Calculated properties

formula	space group	system	theory	result
hexagonal YCuSi	P6₃/mmc, no. 194	(101̄1) surface plane	DFT (r2SCAN)	E_vac − EF 3.46 eV
hexagonal Hf₃W₄C₇	P6₃/mmc, no. 194	dilute Cu dopant	DFT (r2SCAN)	dissolution energy of copper 3.29 eV; solution energy of Cu at the solubility limit 3.29 eV; misfit volume of Cu -3.4 Å³; ΔH_sol(saturation) − ΔH_sol(elemental reference) 0.00 eV